Crystal	Space group	Case	Theory	Remark	Result
Cd8Te7Se	F-43m, No. 216	substitutional F on the Te site (F_Te), Wyckoff position 24g (0.5, 0.25, 0.25)	r2SCAN+rVV10 with HSE06 band edges	-	(+1/−1) CTL above the VBM 1.11 eV; (+1/−1) CTL below the CBM 0.29 eV
Ga3InN4	Cm, No. 8	N self-interstitial (N_i)	HSE06	-	(+3/+2) CTL above the VBM 0.01 eV; (+3/+2) CTL below the CBM 2.18 eV; (+2/+1) CTL above the VBM 0.32 eV; (+2/+1) CTL below the CBM 1.86 eV; (+1/0) CTL above the VBM 1.74 eV; (+1/0) CTL below the CBM 0.44 eV
amorphous SiO (atomic ratio Si:O = 33.3:66.7)	-	interstitial H atom (H_i), arithmetic mean over sites	HSE06	this method failed its lab check; a learned potential made the glass; HSE06 spreads holes too much in silica	(+1/0) CTL above the VBM 5.11 eV; (+1/0) CTL below the CBM 2.38 eV; (0/−1) CTL above the VBM 4.12 eV; (0/−1) CTL below the CBM 3.37 eV; (+1/−1) CTL above the VBM 4.62 eV; (+1/−1) CTL below the CBM 2.88 eV
BaSi7N10	Pc, No. 7	substitutional C on the N site (C_N), 2a (0.46, 0.46, 0.15)	r2SCAN with HSE06 band edges	further charges may be stable	(0/−1) CTL above the VBM 2.07 eV; (0/−1) CTL below the CBM 3.21 eV
Al2Ca3As4	C2/c, No. 15	antisite Al on the Ca sublattice (Al_Ca), 4e site (0, 0.1, 0.25)	DD-RSH-CAM	-	(+1/0) CTL above the VBM 0.99 eV; (+1/0) CTL below the CBM 0.87 eV; (0/−1) CTL above the VBM 1.21 eV; (0/−1) CTL below the CBM 0.65 eV
MgS	R3m, No. 160	S self-interstitial (S_i)	r2SCAN with HSE06 band edges	-	(+2/+1) CTL above the VBM 0.47 eV; (+2/+1) CTL below the CBM 4.06 eV; (+1/0) CTL above the VBM 0.88 eV; (+1/0) CTL below the CBM 3.66 eV; (0/−2) CTL above the VBM 3.24 eV; (0/−2) CTL below the CBM 1.29 eV
Ga4GeSb2Te	I-42m	Te vacancy	DD-RSH-CAM	further charges may be stable	(+2/0) CTL above the VBM 0.28 eV; (+2/0) CTL below the CBM 0.65 eV; (0/−2) CTL above the VBM 0.86 eV; (0/−2) CTL below the CBM 0.07 eV
ZnY2Se4	Fd-3m, No. 227	interstitial H atom (H_i)	r2SCAN+rVV10 with HSE06 band edges	-	(+1/−1) CTL above the VBM 0.93 eV; (+1/−1) CTL below the CBM 0.12 eV
PtTeSe4	C2/m, No. 12	substitutional F on the Se site (F_Se), 4i site at (0.13, 0, 0.35)	HSE06	further charges may be stable	(+1/−1) CTL above the VBM 0.17 eV; (+1/−1) CTL below the CBM 0.26 eV
YBS3O12	C2/c	interstitial H	HSE06	-	(+1/−1) CTL above the VBM 4.38 eV; (+1/−1) CTL below the CBM 3.18 eV
tungstenite (WS2)	P6_3/mmc, No. 194	O–vacancy complex (O_S–Va_W)	HSE06	O_S–v_W(-3) may not be converged	(−2/−3) CTL above the VBM 1.42 eV; (−2/−3) CTL below the CBM 0.09 eV
B2CS	I-42d, No. 122	substitutional N on the C site (N_C)	r2SCAN with HSE06 band edges	-	(+1/0) CTL above the VBM 2.15 eV; (+1/0) CTL below the CBM 0.07 eV
CdZnSe2	Cm	interstitial Cd	r2SCAN+rVV10 with HSE06 band edges	further charges may be stable	(+2/0) CTL above the VBM 1.76 eV; (+2/0) CTL below the CBM 0.09 eV
hafnon (HfSiO4)	-	Al–Al complex (Al_Si–Al_Si)	HSE06	the host may rearrange around Al_Si–Al_Si(+2); the host may rearrange around Al_Si–Al_Si(+1)	(+2/+1) CTL above the VBM 0.01 eV; (+2/+1) CTL below the CBM 7.23 eV
Al2Ca5Sb6	Pbam, No. 55	substitutional Ge on the Sb site (Ge_Sb), Wyckoff site 4h, x = 0.02, y = 0.4, z = 0.5	HSE06	further charges may be stable	(0/−1) CTL above the VBM 0.24 eV; (0/−1) CTL below the CBM 0.39 eV
InCuSrS3	P2_1/m, No. 11	substitutional La on the Sr site (La_Sr)	DD-RSH-CAM	further charges may be stable	(+1/−1) CTL above the VBM 2.14 eV; (+1/−1) CTL below the CBM 0.18 eV